Measurements on CaSe (Fm-3m) at ambient pressure find a heat capacity of 11.5 cal/(mol K) (298.15 K) and a standard entropy of 67 J/(mol K) (single crystal, 298 K). When rock-salt CaSe (at p = 4 GPa) is calculated with PBEsol, the coefficient of linear expansion at 300 K averaged over the three principal axes is 10.92 10⁻⁶/K, the overall Grueneisen parameter (T = 300 K) is 1.354, the isobaric heat capacity Cp at T = 300 K is 47.64 J/(mol K) and the third-law entropy at 298.15 K is 65.32 J/(mol K).
When rock-salt ScSb is calculated with PBEsol, the coefficient of linear expansion at 300 K averaged over the three principal axes is 11.01 10⁻⁶/K, the overall Grueneisen parameter (T = 300 K) is 1.475, the isobaric heat capacity Cp at T = 300 K is 48.04 J/(mol K) and the third-law entropy at 298.15 K is 70.12 J/(mol K).
We ran PET-OMAD-S (machine-learned potential) on InPd2Hf in #225 and found that its lowest q = 0 optical phonon frequency ν_opt (minus sign if imaginary) is 91.39 1/cm, its coefficient of linear expansion at 300 K averaged over the three principal axes is 13.34 10⁻⁶/K, its overall Grueneisen parameter (T = 300 K) is 2.567, its isobaric heat capacity Cp at T = 300 K is 100.28 J/(mol K) and its third-law entropy at 298.15 K is 173.84 J/(mol K).
We ran PBEsol, harmonic, at constant volume on BiMgSrH in #156 (element: Sr) and found that its harmonic Cv(298 K) from PBEsol is 82.4 J/(mol K).
When GdNaRb2Cl6 in #87 is calculated with harmonic phonons (r²SCAN+rVV10, with PBEsol's Born charges), the upper edge divided by lower edge of the lowest-frequency gap in the r2SCAN phonon spectrum (set to 1 without a gap) is 1.08, the ZPVE (r²SCAN) is 23.0 meV atom⁻¹, the r2SCAN vibrational entropy at 298 K is 441 J/(mol K) and the lattice specific heat at 298 K in the harmonic approximation (r2SCAN) is 240 J/(mol K).
When Zr3B5C in P-62m is calculated with PBEsol, quasi-harmonic to first order, at constant pressure, with the electrons' part, if any, the heat capacity at constant pressure at 300 K by PBEsol is 149.4 J/(mol K).
When SrS2 in #140 (element: Sr) is calculated with r²SCAN, harmonic, the upper edge divided by lower edge of the lowest-frequency gap in the r2SCAN phonon spectrum (set to 1 without a gap) is 1.87, the ZPVE (r²SCAN) is 34.9 meV atom⁻¹, the r2SCAN vibrational entropy at 298 K is 96.6 J/(mol K), the lattice specific heat at 298 K in the harmonic approximation (r2SCAN) is 68.7 J/(mol K), the Sr phonon band center from r2SCAN is 117 1/cm and the r2SCAN rms vibrational amplitude of Sr per Cartesian direction at 298 K is 0.097 Å.
We ran PBEsol on NaBiS2 in R-3m and found that its third-law entropy at 298.15 K is 146.32 J/(mol K).